When CuCoMnF6 (copper cobalt manganese fluoride) in P1, triclinic is calculated with r2SCAN+U, the volume of the unit cell (18 atoms) is 216.9 Å³. We ran vdW-DF-cx on InMo intermetallic in Pm-3m, cubic and found that its volume of the unit cell (Z = 1) is 35.16 Å³. We ran AM05 on Al3Ni2 intermetallic in R-3m, rhombohedral and found that its volume of the unit cell (hexagonal axes, 15 atoms) is 193.9 Å³. When Ti3MoN2 (titanium molybdenum nitride) in Pc, monoclinic is calculated with DFT-PBE, the volume of the unit cell (Z = 2) is 149.7 Å³ and the volume per atom is 12.48 Å³. We ran PET-MAD (a learned potential that was trained on r2SCAN), at its own relaxed structure and not DFT's on rock-salt strontium oxide in Fm-3m, cubic and found that its volume of the unit cell (8 atoms) is 137.8 Å³. We ran PBEsol+D3(BJ) on KCdCO3H in P-6m2, hexagonal and found that its volume of the unit cell is 90.32 Å³ and its number of formula units Z is 1. When Y2MgZn7 intermetallic in P-4m2, tetragonal is calculated with DFT-r2SCAN, the volume of the unit cell (10 atoms) is 184.2 Å³. We ran DFT-r2SCAN on Mn4PdZn intermetallic in P4/mmm, tetragonal and found that its volume of the unit cell (6 atoms) is 87.00 Å³ and its volume per atom is 14.50 Å³. When ZnMgSSe in R3m, rhombohedral is calculated with PET-OMAD-S (machine-learned potential), the volume of the unit cell (hexagonal axes, 36 atoms) is 808.1 Å³. We ran r2SCAN+D3(BJ)-ATM on Hf4GeSi in I422, tetragonal and found that its volume of the unit cell is 224.4 Å³ and its number of atoms in the cell is 12. When AgCdGaTe3 (silver cadmium gallium telluride) in Cc, monoclinic is calculated with r2SCAN+rVV10, the volume of the unit cell is 759.8 Å³ and the number of formula units Z is 4. When NdTeF in Cmme, orthorhombic is calculated with DFT-PBEsol, the volume of the unit cell (Z = 4) is 257.2 Å³. When 2H-SnS2 in P-3m1 is calculated with DFT (LDA), the volume of the unit cell (3 atoms) is 64.81 Å³. We ran DFT-r2SCAN on Mg2PdO4 (magnesium palladium oxide) in Cmmm, orthorhombic and found that its volume of the unit cell (Z = 2) is 151.0 Å³. When Ba6Bi3O2 in I4/mmm is calculated with DFT-PBEsol, the volume of the unit cell (22 atoms) is 779.9 Å³. We ran SCAN on hcp Al in P63/mmc and found that its volume of the unit cell is 32.70 Å³ and its number of atoms in the cell is 2.